Calculated properties

| compound | space group | functional | L* | a* | b* (CIELAB color) | CIE 1976 a,b chroma |
|---|---|---|---|---|---|---|
| Cu2 Ge4 Sc3 | No. 12 | r²SCAN | 77 | -1 | 2 | 2 |
| IrB | P4/nmm | r²SCAN | 81 | 1 | 2 | 2 |
| Chevrel-phase DyMo6Se8 | - | r²SCAN | 72 | 1 | 2 | 2 |
| Ag1 Fe2 Pt3 | No. 123 | r²SCAN | 82 | 0.00 | 1 | 1 |
| Ti2RhGa | F-43m | r²SCAN | 81 | -3 | 1 | 4 |
| H4 K3 Pd2 | No. 63 | r²SCAN | 60 | 12 | 24 | 27 |
| Au5 Mg6 | No. 71 | r²SCAN | 92 | -1 | 0.00 | 1 |
| CoNi2 | Cmcm | r²SCAN | 85 | 0.00 | -1 | 1 |
| Pd6 Pt2 W1 | No. 12 | r²SCAN | 87 | 0.00 | 0.00 | 0.00 |
| Al4 Au4 Y3 | No. 71 | r²SCAN | 74 | 9 | 15 | 17 |
| Mg5PdZn4 | P4/mmm | r²SCAN | 93 | 0.00 | 4 | 4 |
| Fe1 Ir1 Rh1 | No. 107 | r²SCAN | 88 | 0.00 | 1 | 1 |
| Mo1 Rh1 Zr2 | No. 225 | r²SCAN | 78 | 7 | -2 | 7 |
| Bi3 N2 Sr7 | No. 65 | r²SCAN+rVV10 | 61 | -2 | -5 | 6 |
| Au4 Sc1 Zn3 | No. 123 | r²SCAN | 84 | -2 | 5 | 5 |
| As3 Cu6 Sr2 | No. 189 | r²SCAN | 69 | 8 | -7 | 11 |
| Ta5Ga3B | P63/mcm | r²SCAN | 78 | -3 | 2 | 3 |
| Si1 Y2 Zn16 | No. 160 | r²SCAN | 84 | -1 | -4 | 4 |
| B1 Ca1 Fe2 Si2 | No. 123 | r²SCAN | 70 | 1 | -1 | 1 |
| NbPtGa | P-6m2 | r²SCAN | 79 | -2 | -3 | 4 |
| Ba1 In3 Zn1 | No. 119 | r²SCAN | 81 | 0.00 | -2 | 2 |
| B2 Ca1 Co1 Ru1 | No. 119 | r²SCAN | 68 | -6 | 7 | 9 |
| Ge1 Mg2 Zn3 | No. 166 | r²SCAN | 89 | 0.00 | 3 | 3 |
| Y2Cu2Sn | P4/mbm | r²SCAN | 76 | 1 | 2 | 2 |